Simulation summary

formula & space group & case & theory & remark & electron band mass [m0] \\
\hline
MgNiF4 & Cmmm & - & r2SCAN+U & - & 27.00 \\
Sr3TiSiO7 & I4mm & - & HSE06 & - & 0.58 \\
La2HfO5 & Cmcm & - & r2SCAN & - & 0.62 \\
RbKCu2C4 & P-4m2 & at 4 GPa & r2SCAN & - & 0.31 \\
Pb4SnSe2Te3 & Imm2 & +4.5% biaxial strain in the (010) plane & r2SCAN & - & 0.18 \\
Na2LiB5P2O14 & P21/m & - & r2SCAN & - & 0.66 \\
KAgThS3 & Cmcm & - & r2SCAN+rVV10 & - & 1.40 \\
B6As & R-3m & +0.75% shear strain between [0001] and [11-20] & LDA & doubtful & 0.34 \\
Rb3Ce2HoS6 & C2/m & - & r2SCAN+rVV10 & - & 1.10 \\
Ag3Zn2F7 & I4/mmm & at 16 GPa & PBEsol & - & 0.40 \\
LaTaO4 & C2/c & - & r2SCAN & - & 1.60 \\
Rb3Dy2BiTe6 & C2/m & - & r2SCAN+rVV10 & - & 0.93 \\